Computed values

rhombohedral Ca₂LaNbO₆ (space group R3, no. 146)
functional: r²SCAN
shear modulus: 49.8 GPa
elastic modulus: 132 GPa
lateral contraction ratio ν: 0.32
density: 4.71 g/cm3
hydrostatic bulk modulus: 119 GPa
universal anisotropy factor AU: 0.48

orthorhombic ordered Ba₀.₅Sr₀.₅Y₂O₄ (space group Pmc2₁, no. 26)
functional: r²SCAN
shear modulus: 65.6 GPa
elastic modulus: 167 GPa
lateral contraction ratio ν: 0.27
density: 5.56 g/cm3
hydrostatic bulk modulus: 122 GPa
universal anisotropy factor AU: 0.14

monoclinic Cu₅Ta₃O₁₀ (space group C2/m, no. 12)
functional: r2SCAN+U
shear modulus: 27 GPa
elastic modulus: 74 GPa

triclinic Ca₁₀V₆O₂₅ (space group P1, no. 1)
functional: r²SCAN
shear modulus: 27 GPa
elastic modulus: 72 GPa

monoclinic Mg₄SiS₆ (space group Cc, no. 9)
functional: r²SCAN
shear modulus: 21 GPa
elastic modulus: 54 GPa

orthorhombic Sr₂CuF₆ (space group Cmce, no. 64)
functional: r2SCAN+U+rVV10
shear modulus: 31 GPa
elastic modulus: 82 GPa

tetragonal Au₃Zn (space group I4/mmm, no. 139)
functional: r²SCAN
shear modulus: 29.0 GPa
elastic modulus: 81.7 GPa
lateral contraction ratio ν: 0.41
density: 16.4 g/cm3
hydrostatic bulk modulus: 146 GPa
universal anisotropy factor AU: 0.84

Ca2RuH6 (space group Fm-3m)
functional: r²SCAN
shear modulus: 44.9 GPa
elastic modulus: 108 GPa
lateral contraction ratio ν: 0.20
density: 3.35 g/cm3
hydrostatic bulk modulus: 61.1 GPa
universal anisotropy factor AU: 0.09
experiment: density = 3.32 g/cm³ (fluorite-type metal lattice)